Compound & Symmetry & Functional & Result \\
\hline
La3Al2I4 & P3m1 & r2SCAN & conventional cell volume 339.0 Å³; number of atoms in the cell 9; volume per atom 37.67 Å³ \\
V$_5$Zr & P2/m & PBEsol & conventional cell volume 86.40 Å³; number of formula units Z 1 \\
Nb$_3$LiO$_8$ & P2$_1$/c & HSE06 & conventional cell volume 549.1 Å³; number of formula units Z 4 \\
AgYLaNa & P4mm & LDA & conventional cell volume 107.7 Å³; number of atoms in the cell 4; volume per atom 26.93 Å³ \\
C$_6$Cl$_2$Sb$_2$S$_4$ & P2$_1$/c & rVV10 & conventional cell volume (Z = 2) 635.9 Å³ \\
TiNbV4 & F-43m & vdW-DF3-opt2 & conventional cell volume (Z = 4) 352.0 Å³ \\
V$_3$Rh$_5$O$_{16}$ & Cmmm & r2SCAN+rVV10 & conventional cell volume 482.4 Å³; number of atoms in the cell 48 \\
Sc2NiGa & P4/mmm & PET-OMat-S (machine-learned potential) & conventional cell volume 69.70 Å³; number of formula units Z 1 \\
PbAlCa$_6$O$_2$ & Fm$\bar{3}$m & MACE-MPA-0 (machine-learned potential) & conventional cell volume (Z = 4) 933.3 Å³ \\
PdGd & Cmcm & BLYP & conventional cell volume 195.8 Å³; number of formula units Z 4 \\
CdRb$_2$GeSe$_4$ & Fddd & r2SCAN & conventional cell volume 2154 Å³; number of formula units Z 8; volume per atom 33.66 Å³ \\
orthorhombic TiNiSi & Pnma & PET-MAD-S 1.6 (machine-learned potential) & conventional cell volume (12 atoms) 156.1 Å³; volume per atom 13.01 Å³ \\
ZrGeSi & F222 & PBEsol & conventional cell volume (Z = 8) 405.5 Å³ \\
Al$_2$InAsPSb & C2 & HSE06 & conventional cell volume 616.2 Å³; number of formula units Z 4 \\
AlSc$_3$O$_6$ & Cmc2$_1$ & HSE06 & conventional cell volume 433.6 Å³; number of atoms in the cell 40 \\
Zn$_6$ZrY & P$\bar{6}$m2 & r2SCAN & conventional cell volume 136.3 Å³; number of atoms in the cell 8 \\
FeCrTa₂ & P4/mmm, #123 & MACE-MPA-0 (machine-learned potential) & conventional cell volume 58.17 Å³; number of formula units Z 1; volume per atom 14.54 Å³ \\
RuB2-type OsB$_2$ & - & rVV10 & conventional cell volume (6 atoms) 56.40 Å³ \\
Sn$_2$Nb$_2$ZrTa$_3$ & Pmm2 & PET-MAD-S 1.6 (machine-learned potential) & conventional cell volume (Z = 1) 153.3 Å³; volume per atom 19.16 Å³ \\
BaCa2Al2Ge2 & Immm & r2SCAN & conventional cell volume (Z = 2) 381.4 Å³ \\
marcasite-type RuP$_2$ & - & r2SCAN & conventional cell volume 87.48 Å³; number of formula units Z 2 \\
Co$_3$Ge & P6$_3$/mmc & r2SCAN & conventional cell volume (8 atoms) 90.24 Å³ \\
AlZnNiLa & R3m & PET-OMat-S (machine-learned potential) & conventional cell volume (hexagonal axes) 240.5 Å³; number of atoms in the cell 12 \\
Al7N3As3Sb & Imm2 & PET-OMAD-S (machine-learned potential) & conventional cell volume (28 atoms) 477.1 Å³; volume per atom 17.04 Å³ \\
MgAl2Se2S2 & P2 & LDA & conventional cell volume 157.4 Å³; number of formula units Z 1; volume per atom 22.48 Å³ \\
InTeO$_3$Br & P2$_1$/c & HSE06+D3 & conventional cell volume 404.4 Å³; number of atoms in the cell 24 \\
CrNaAs & P4/nmm & r2SCAN & conventional cell volume (6 atoms) 117.9 Å³ \\
PuAg$_3$I$_2$Cl$_6$ & C2/m & r2SCAN+U & conventional cell volume 692.9 Å³; number of formula units Z 2 \\
NaB$_{15}$ & Imma & r2SCAN & conventional cell volume 505.0 Å³; number of formula units Z 4 \\
LuLiCs$_2$Cl$_6$ & R$\bar{3}$m & WC & conventional cell volume (hexagonal axes) 1689 Å³; number of atoms in the cell 60 \\
Sr$_2$RaF$_6$ & I4/mmm & r2SCAN+rVV10 & conventional cell volume (18 atoms) 317.7 Å³; volume per atom 17.65 Å³ \\
Ag$_4$SF$_2$ & I4/mmm & r2SCAN+D3(BJ) & conventional cell volume 261.1 Å³; number of atoms in the cell 14; volume per atom 18.65 Å³ \\